ScPd3H2 in I4/mmm was studied in phonons alone in r2SCAN, at 300 K, where its electron MFP at 300 K from r²SCAN equals 16.0 nm.
Within phonons alone in r2SCAN, at 300 K, cubic lutetium dihydride is found to have an electron MFP at 300 K from r²SCAN of 10.3 nm.
Sr2RhH2 in I4/mmm was studied in phonons alone in r2SCAN, at 300 K, where its electron MFP at 300 K from r²SCAN equals 10.4 nm.
Within phonons alone in r2SCAN, at 300 K, K2SrCu in R-3m is found to have an electron MFP at 300 K from r²SCAN of 37.3 nm.
Th3RhAl5 in P-62m was studied in phonons alone in r2SCAN, at 300 K, where its electron MFP at 300 K from r²SCAN equals 7.6 nm.
Within phonons alone in r2SCAN, at 300 K, Li3Al2 in R-3m is found to have an electron MFP at 300 K from r²SCAN of 16.6 nm.
Within phonons alone in r2SCAN, at 300 K, Na4AgAu in P4/mcc is found to have an electron MFP at 300 K from r²SCAN of 29.5 nm.
Within phonons alone in r2SCAN, at 300 K, TcRh4 in R-3m is found to have an electron MFP at 300 K from r²SCAN of 5.5 nm.
ScMgRhPt in P4/nmm was studied in phonons alone in r2SCAN, at 300 K, where its electron MFP at 300 K from r²SCAN equals 24.3 nm.
CaCu in Cmcm was studied in phonons alone in r2SCAN, at 300 K, where its electron MFP at 300 K from r²SCAN equals 15.4 nm.